DFT results

According to r²SCAN with HSE06 band edges, Si_i in parawollastonite (CaSiO3) (P21/c) has a transition level above valence band (-1/-2) of 5.71 eV and a transition level below conduction band (-1/-2) of 0.99 eV.
According to r²SCAN+rVV10, monoclinic Zn2LiCsCl6 (C2/c) has an electron mass (at 23° from [10−1]) of 0.48 m_e, an electron mass (at 16° from [101]) of 0.53 m_e and an electron mass (along b) of 0.59 m_e.
According to r²SCAN, monoclinic Be9Si3N10 (Pm) has an electronic permittivity by r2SCAN of 4.34.
At the HSE06+SOC level, orthorhombic GaCdON (Pca21) shows a undoped carriers of each sign (900 K) of 1.8e+15 per cm³.